| crystal | space group | system | method | mean width of the phonons, as a share of their frequency, at 300 K by the Boltzmann equation in r2SCAN, with one element's mass changed [%] | share of the lattice thermal conductivity that is tunnelling between modes at 300 K by the Boltzmann equation in r2SCAN, with one element's mass changed [%] | share of the heat-carrying phonons' scattering that is by four-phonon collisions at 300 K by the Boltzmann equation in r2SCAN, with one element's mass changed [%] | free path beyond which half of the heat is carried at 300 K by the Boltzmann equation in r2SCAN, with one element's mass changed [nm] |
|---|---|---|---|---|---|---|---|
| TlAg2Ga3Al4S12 | P21 | temperature: 300, mass of: Tl, mass: 100.0 | Boltzmann equation in r2SCAN, with Tl's mass set to 100 | 3.00 | 34.00 | 18.0 | 22.3 |